We ran r2SCAN meta-GGA on orthorhombic Bi₂CrO₆ (space group Aea2) and found that its vibrational entropy at 50 K is 34.2 J/(mol K), its vibrational entropy at 100 K is 84.6 J/(mol K), its vibrational entropy at 200 K is 170.1 J/(mol K), its vibrational entropy at 298 K is 235.8 J/(mol K), its vibrational entropy at 600 K is 371.7 J/(mol K) and its vibrational entropy at 1000 K is 481.5 J/(mol K).
When rhombohedral Sc₃CrO₆ (space group R3̄) is calculated with r2SCAN+U, the vibrational entropy at 50 K is 3 J/(mol K), the vibrational entropy at 100 K is 22 J/(mol K), the vibrational entropy at 200 K is 86 J/(mol K), the vibrational entropy at 298 K is 151 J/(mol K), the vibrational entropy at 600 K is 299 J/(mol K) and the vibrational entropy at 1000 K is 420 J/(mol K).
We ran r2SCAN meta-GGA on monoclinic Ti₂Nb₂C₃ (space group C2/m) and found that its vibrational entropy at 50 K is 2.8 J/(mol K), its vibrational entropy at 100 K is 19.6 J/(mol K), its vibrational entropy at 200 K is 67.2 J/(mol K), its vibrational entropy at 298 K is 112.0 J/(mol K), its vibrational entropy at 600 K is 213.5 J/(mol K) and its vibrational entropy at 1000 K is 298.2 J/(mol K).
We ran r2SCAN meta-GGA on AgGaO2 (space group I-42d) and found that its vibrational entropy at 50 K is 19.6 J/(mol K), its vibrational entropy at 100 K is 44.0 J/(mol K), its vibrational entropy at 200 K is 83.2 J/(mol K), its vibrational entropy at 298 K is 112.8 J/(mol K), its vibrational entropy at 600 K is 174.4 J/(mol K) and its vibrational entropy at 1000 K is 223.6 J/(mol K).
When L21 Ru₂TiSi is calculated with r2SCAN meta-GGA, the vibrational entropy at 50 K is 2.8 J/(mol K), the vibrational entropy at 100 K is 18.8 J/(mol K), the vibrational entropy at 200 K is 60.4 J/(mol K), the vibrational entropy at 298 K is 93.2 J/(mol K), the vibrational entropy at 600 K is 158.8 J/(mol K) and the vibrational entropy at 1000 K is 208.4 J/(mol K).
When SnBr2 (Pnma) is measured, the standard entropy is 150 J/(mol K) (298 K). We ran r2SCAN+rVV10 on orthorhombic SnBr₂ (space group Pnma) and found that its vibrational entropy at 50 K is 33.0 J/(mol K), its vibrational entropy at 100 K is 71.7 J/(mol K), its vibrational entropy at 200 K is 119.4 J/(mol K), its vibrational entropy at 298 K is 148.5 J/(mol K), its vibrational entropy at 600 K is 200.1 J/(mol K) and its vibrational entropy at 1000 K is 238.2 J/(mol K).
When LaB2O4F (space group Pbca) is calculated with r2SCAN meta-GGA, the vibrational entropy at 50 K is 11.2 J/(mol K), the vibrational entropy at 100 K is 40.0 J/(mol K), the vibrational entropy at 200 K is 96.0 J/(mol K), the vibrational entropy at 298 K is 141.6 J/(mol K), the vibrational entropy at 600 K is 244.8 J/(mol K) and the vibrational entropy at 1000 K is 335.2 J/(mol K).
We ran r2SCAN+U on rhombohedral Sc₂VMoO₆ (space group R3) and found that its vibrational entropy at 50 K is 5 J/(mol K), its vibrational entropy at 100 K is 28 J/(mol K), its vibrational entropy at 200 K is 99 J/(mol K), its vibrational entropy at 298 K is 166 J/(mol K), its vibrational entropy at 600 K is 316 J/(mol K) and its vibrational entropy at 1000 K is 438 J/(mol K).
We ran r2SCAN meta-GGA on rhombohedral EuGa₂As₂O₇ (space group R32) and found that its vibrational entropy at 50 K is 37 J/(mol K), its vibrational entropy at 100 K is 100 J/(mol K), its vibrational entropy at 200 K is 208 J/(mol K), its vibrational entropy at 298 K is 292 J/(mol K), its vibrational entropy at 600 K is 470 J/(mol K) and its vibrational entropy at 1000 K is 616 J/(mol K).
In the lab, Li2SO4 (P21/c) shows a standard entropy of 27 cal/(mol K) (298 K). When beta-Li₂SO₄ is calculated with r2SCAN meta-GGA, the vibrational entropy at 50 K is 7.7 J/(mol K), the vibrational entropy at 100 K is 28.0 J/(mol K), the vibrational entropy at 200 K is 71.4 J/(mol K), the vibrational entropy at 298 K is 109.9 J/(mol K), the vibrational entropy at 600 K is 202.3 J/(mol K) and the vibrational entropy at 1000 K is 282.8 J/(mol K).
We ran r2SCAN+U+rVV10 on monoclinic LiCrBr₄ (space group P2/m) and found that its vibrational entropy at 50 K is 27.6 J/(mol K), its vibrational entropy at 100 K is 78.6 J/(mol K), its vibrational entropy at 200 K is 159.0 J/(mol K), its vibrational entropy at 298 K is 213.6 J/(mol K), its vibrational entropy at 600 K is 314.4 J/(mol K) and its vibrational entropy at 1000 K is 390.6 J/(mol K).
When orthorhombic AgCoPdO₄ (space group Imma) is calculated with r2SCAN+U, the vibrational entropy at 50 K is 9.8 J/(mol K), the vibrational entropy at 100 K is 32.2 J/(mol K), the vibrational entropy at 200 K is 80.5 J/(mol K), the vibrational entropy at 298 K is 126.0 J/(mol K), the vibrational entropy at 600 K is 228.9 J/(mol K) and the vibrational entropy at 1000 K is 313.6 J/(mol K).
We ran r2SCAN+U on ZnMnSn2O6 (space group R3) and found that its vibrational entropy at 50 K is 12 J/(mol K), its vibrational entropy at 100 K is 48 J/(mol K), its vibrational entropy at 200 K is 129 J/(mol K), its vibrational entropy at 298 K is 199 J/(mol K), its vibrational entropy at 600 K is 351 J/(mol K) and its vibrational entropy at 1000 K is 473 J/(mol K).
We ran r2SCAN meta-GGA on hexagonal Na₃Ca₃GaP₄ (space group P6₃mc) and found that its vibrational entropy at 50 K is 28 J/(mol K), its vibrational entropy at 100 K is 104 J/(mol K), its vibrational entropy at 200 K is 243 J/(mol K), its vibrational entropy at 298 K is 341 J/(mol K), its vibrational entropy at 600 K is 526 J/(mol K) and its vibrational entropy at 1000 K is 664 J/(mol K).
We ran r2SCAN+rVV10 on trigonal Ba₂SnTe₃ (space group P3̄m1) and found that its vibrational entropy at 50 K is 70.8 J/(mol K), its vibrational entropy at 100 K is 153.6 J/(mol K), its vibrational entropy at 200 K is 250.8 J/(mol K), its vibrational entropy at 298 K is 309.6 J/(mol K), its vibrational entropy at 600 K is 413.4 J/(mol K) and its vibrational entropy at 1000 K is 489.6 J/(mol K).
We ran r2SCAN meta-GGA on tetragonal ZrNi₂P₂ (space group I4/mmm) and found that its vibrational entropy at 50 K is 10.5 J/(mol K), its vibrational entropy at 100 K is 39.5 J/(mol K), its vibrational entropy at 200 K is 95.0 J/(mol K), its vibrational entropy at 298 K is 136.5 J/(mol K), its vibrational entropy at 600 K is 218.5 J/(mol K) and its vibrational entropy at 1000 K is 281.0 J/(mol K).
When monoclinic KLiYF₅ (space group P2₁/c) is calculated with r2SCAN meta-GGA, the vibrational entropy at 50 K is 12.8 J/(mol K), the vibrational entropy at 100 K is 51.2 J/(mol K), the vibrational entropy at 200 K is 131.2 J/(mol K), the vibrational entropy at 298 K is 195.2 J/(mol K), the vibrational entropy at 600 K is 323.2 J/(mol K) and the vibrational entropy at 1000 K is 423.2 J/(mol K).
We ran r2SCAN+rVV10 on monoclinic MgCd₂Te₃ (space group Cc) and found that its vibrational entropy at 50 K is 56.4 J/(mol K), its vibrational entropy at 100 K is 121.2 J/(mol K), its vibrational entropy at 200 K is 209.4 J/(mol K), its vibrational entropy at 298 K is 266.4 J/(mol K), its vibrational entropy at 600 K is 368.4 J/(mol K) and its vibrational entropy at 1000 K is 444.6 J/(mol K).
When monoclinic Mn₃Cr₃O₈ (space group C2/m) is calculated with r2SCAN+U, the vibrational entropy at 50 K is 8 J/(mol K), the vibrational entropy at 100 K is 41 J/(mol K), the vibrational entropy at 200 K is 136 J/(mol K), the vibrational entropy at 298 K is 227 J/(mol K), the vibrational entropy at 600 K is 434 J/(mol K) and the vibrational entropy at 1000 K is 605 J/(mol K).
Measurements on Cu3AsS4 (enargite, Pmn21) find a standard entropy of 257.6 J/(mol K) (298.15 K). We ran r2SCAN meta-GGA on Cu3AsS4 (space group I-42m) and found that its vibrational entropy at 50 K is 28.0 J/(mol K), its vibrational entropy at 100 K is 83.2 J/(mol K), its vibrational entropy at 200 K is 180.0 J/(mol K), its vibrational entropy at 298 K is 250.4 J/(mol K), its vibrational entropy at 600 K is 383.2 J/(mol K) and its vibrational entropy at 1000 K is 483.2 J/(mol K).
We ran r2SCAN+rVV10 on monoclinic NiBi₂ (space group C2/m) and found that its vibrational entropy at 50 K is 28.8 J/(mol K), its vibrational entropy at 100 K is 65.4 J/(mol K), its vibrational entropy at 200 K is 112.2 J/(mol K), its vibrational entropy at 298 K is 141.0 J/(mol K), its vibrational entropy at 600 K is 192.6 J/(mol K) and its vibrational entropy at 1000 K is 230.7 J/(mol K).
When monoclinic C₁₀H₁₈MnN₂O₈ (space group P2₁/c) is calculated with r2SCAN+rVV10, the vibrational entropy at 50 K is 58 J/(mol K), the vibrational entropy at 100 K is 164 J/(mol K), the vibrational entropy at 200 K is 343 J/(mol K), the vibrational entropy at 298 K is 484 J/(mol K), the vibrational entropy at 600 K is 835 J/(mol K) and the vibrational entropy at 1000 K is 1182 J/(mol K).
When monoclinic C₄H₁₄O₆P₂Sn (space group P2₁/c) is calculated with r2SCAN+rVV10, the vibrational entropy at 50 K is 43 J/(mol K), the vibrational entropy at 100 K is 122 J/(mol K), the vibrational entropy at 200 K is 256 J/(mol K), the vibrational entropy at 298 K is 359 J/(mol K), the vibrational entropy at 600 K is 613 J/(mol K) and the vibrational entropy at 1000 K is 859 J/(mol K).
When hexagonal YScO₃ (space group P6₃cm) is calculated with r2SCAN meta-GGA, the vibrational entropy at 50 K is 3.5 J/(mol K), the vibrational entropy at 100 K is 17.5 J/(mol K), the vibrational entropy at 200 K is 55.5 J/(mol K), the vibrational entropy at 298 K is 90.5 J/(mol K), the vibrational entropy at 600 K is 166.5 J/(mol K) and the vibrational entropy at 1000 K is 227.5 J/(mol K).
When RhSbS (space group P213) is calculated with r2SCAN meta-GGA, the vibrational entropy at 50 K is 5.1 J/(mol K), the vibrational entropy at 100 K is 21.9 J/(mol K), the vibrational entropy at 200 K is 56.7 J/(mol K), the vibrational entropy at 298 K is 82.5 J/(mol K), the vibrational entropy at 600 K is 132.3 J/(mol K) and the vibrational entropy at 1000 K is 169.8 J/(mol K).
We ran r2SCAN meta-GGA on tetragonal ZnInGaS₄ (space group I4̄) and found that its vibrational entropy at 50 K is 24.5 J/(mol K), its vibrational entropy at 100 K is 70.0 J/(mol K), its vibrational entropy at 200 K is 150.5 J/(mol K), its vibrational entropy at 298 K is 210.7 J/(mol K), its vibrational entropy at 600 K is 325.5 J/(mol K) and its vibrational entropy at 1000 K is 413.0 J/(mol K).
We ran r2SCAN meta-GGA on orthorhombic Ca₂CuAlO₅ (space group Ima2) and found that its vibrational entropy at 50 K is 5.4 J/(mol K), its vibrational entropy at 100 K is 31.5 J/(mol K), its vibrational entropy at 200 K is 101.7 J/(mol K), its vibrational entropy at 298 K is 163.8 J/(mol K), its vibrational entropy at 600 K is 298.8 J/(mol K) and its vibrational entropy at 1000 K is 408.6 J/(mol K).
We ran r2SCAN+U on monoclinic Fe₅O₈ (space group C2/m) and found that its vibrational entropy at 50 K is 10 J/(mol K), its vibrational entropy at 100 K is 46 J/(mol K), its vibrational entropy at 200 K is 140 J/(mol K), its vibrational entropy at 298 K is 229 J/(mol K), its vibrational entropy at 600 K is 424 J/(mol K) and its vibrational entropy at 1000 K is 582 J/(mol K).
We ran r2SCAN meta-GGA on monoclinic FrClF₄ (space group C2/c) and found that its vibrational entropy at 50 K is 52.2 J/(mol K), its vibrational entropy at 100 K is 103.2 J/(mol K), its vibrational entropy at 200 K is 173.4 J/(mol K), its vibrational entropy at 298 K is 223.2 J/(mol K), its vibrational entropy at 600 K is 320.4 J/(mol K) and its vibrational entropy at 1000 K is 394.8 J/(mol K).
We ran r2SCAN meta-GGA on Ba3Sc2MoO9 (space group P-3m1) and found that its vibrational entropy at 50 K is 26 J/(mol K), its vibrational entropy at 100 K is 96 J/(mol K), its vibrational entropy at 200 K is 236 J/(mol K), its vibrational entropy at 298 K is 348 J/(mol K), its vibrational entropy at 600 K is 580 J/(mol K) and its vibrational entropy at 1000 K is 764 J/(mol K).
When monoclinic Bi(HSeO₃)(SeO₃) (space group Cc) is calculated with r2SCAN+rVV10, the vibrational entropy at 50 K is 32 J/(mol K), the vibrational entropy at 100 K is 82 J/(mol K), the vibrational entropy at 200 K is 165 J/(mol K), the vibrational entropy at 298 K is 230 J/(mol K), the vibrational entropy at 600 K is 370 J/(mol K) and the vibrational entropy at 1000 K is 486 J/(mol K).
When tetragonal AuAl₅Te₈ (space group P4̄2m) is calculated with r2SCAN+rVV10, the vibrational entropy at 50 K is 104 J/(mol K), the vibrational entropy at 100 K is 232 J/(mol K), the vibrational entropy at 200 K is 419 J/(mol K), the vibrational entropy at 298 K is 545 J/(mol K), the vibrational entropy at 600 K is 780 J/(mol K) and the vibrational entropy at 1000 K is 956 J/(mol K).